DFT results

- Sr3Au2Ge4 (C2/m): r2SCAN elastic constant (C44) 35.7 GPa, elastic constant (C55) 42.2 GPa, elastic constant (C66) 33.5 GPa, elastic constant (C15) -11.2 GPa, elastic constant (C25) -16.1 GPa, elastic constant (C35) -16.9 GPa
- Sc3InS6 (R3): r2SCAN elastic constant (C11) 132 GPa, elastic constant (C12) 66.8 GPa, elastic constant (C13) 61.8 GPa, elastic constant (C33) 130 GPa, elastic constant (C44) 37.1 GPa, elastic constant (C14) -1.8 GPa
- Mn3Ir4Al (Pmmm): r2SCAN elastic constant (C11) 349 GPa, elastic constant (C12) 183 GPa, elastic constant (C13) 181 GPa, elastic constant (C22) 410 GPa, elastic constant (C23) 111 GPa, elastic constant (C33) 404 GPa
- Sc6O5 (C2/m): r2SCAN elastic constant (C11) 282 GPa, elastic constant (C12) 108 GPa, elastic constant (C13) 107 GPa, elastic constant (C22) 287 GPa, elastic constant (C23) 103 GPa, elastic constant (C33) 287 GPa